DFT results

[r²SCAN] N2 Pm4 S3 (C2/m, monoclinic): ΔE(VB1–VB2) = 0.68 eV
[r²SCAN] Ag2 Cl2 Hg1 O1 (Cmc21, orthorhombic): ΔE(VB1–VB2) = 0.18 eV
[r2SCAN+rVV10] Ce1 Cs2 I2 Se2 (I4/mmm, tetragonal): ΔE(VB1–VB2) = 1.05 eV
[r2SCAN+rVV10] CaYCuTeSe2 (Cmcm): ΔE(VB1–VB2) = 0.09 eV
[r²SCAN] F3 O3 Rb3 Te1 (R3, rhombohedral): ΔE(VB1–VB2) = 0.16 eV
[r2SCAN+rVV10] C5H7N3OS2 (P-1): ΔE(VB1–VB2) = 0.25 eV
[r2SCAN+rVV10] Ag1 Ce2 Cs3 Se6 (C2/m, monoclinic): ΔE(VB1–VB2) = 0.06 eV
[r²SCAN] Al4 As2 Ba1 O12 (I4/m, tetragonal): ΔE(VB1–VB2) = 0.29 eV
[r2SCAN+rVV10] (C12H10O4N2)Cl2 (C2, monoclinic): ΔE(VB1–VB2) = 0.01 eV
[r²SCAN] Mg2 N3 Ta1 (C2/m, monoclinic): ΔE(VB1–VB2) = 0.00 eV
[r2SCAN+rVV10] Ge1 O8 S2 (C2/c, monoclinic): ΔE(VB1–VB2) = 0.00 eV
[r²SCAN] As2 Cl1 O10 Tb5 (C2/m, monoclinic): ΔE(VB1–VB2) = 0.38 eV
[r2SCAN+rVV10] Ca3 Se1 Te2 (P-3m1, trigonal): ΔE(VB1–VB2) = 0.00 eV
[r2SCAN+rVV10] Ag1 Sb1 Se1 (Pnma, orthorhombic): ΔE(VB1–VB2) = 0.05 eV
[r²SCAN] F6 Tl2 Zr1 (P42/mnm, tetragonal): ΔE(VB1–VB2) = 0.28 eV
[r2SCAN+rVV10] C11H12O5 (P-1, triclinic): ΔE(VB1–VB2) = 0.05 eV
[r²SCAN] B1 Ba1 F6 Rb1 (P1, triclinic): ΔE(VB1–VB2) = 0.07 eV
[r²SCAN] Cl1 Mo1 S1 (F-43m, cubic): ΔE(VB1–VB2) = 0.00 eV
[r2SCAN+rVV10] SmAg(C2O4)(SO4)·2H2O (P21/c, monoclinic): ΔE(VB1–VB2) = 0.00 eV
[r²SCAN] O6 Ta1 Te1 Tl1 (P312, trigonal): ΔE(VB1–VB2) = 1.35 eV
[r²SCAN] Zn3In2O6 (R3m): ΔE(VB1–VB2) = 0.00 eV
[r2SCAN+rVV10] Be1 K2 Se4 Si1 (Fddd, orthorhombic): ΔE(VB1–VB2) = 0.00 eV
[r²SCAN] As1 O25 Ta9 (I-4, tetragonal): ΔE(VB1–VB2) = 0.02 eV
[r2SCAN+rVV10] Al2 Br8 Ca1 Hg1 (R-3, rhombohedral): ΔE(VB1–VB2) = 1.16 eV
[r²SCAN] LiRa2ReO6 (Fm-3m): ΔE(VB1–VB2) = 0.00 eV
[r2SCAN+rVV10] Cl4 Lu1 Na1 (Pbcn, orthorhombic): ΔE(VB1–VB2) = 0.00 eV
[r2SCAN+rVV10] FrMg4Sb3 (P4/mmm): ΔE(VB1–VB2) = 0.00 eV
[r2SCAN+rVV10] Rb3PrNd2S6 (C2/m): ΔE(VB1–VB2) = 0.00 eV
[r²SCAN] Rb2Pd3HfS6 (Fmmm): ΔE(VB1–VB2) = 0.09 eV
[r²SCAN] O4 Rb2 Te1 (Ama2, orthorhombic): ΔE(VB1–VB2) = 0.00 eV
[r2SCAN+rVV10] C4H3KN2O2S (P2/c): ΔE(VB1–VB2) = 0.00 eV
[r2SCAN+rVV10] Ge1 In1 Se1 (R-3m, rhombohedral): ΔE(VB1–VB2) = 0.41 eV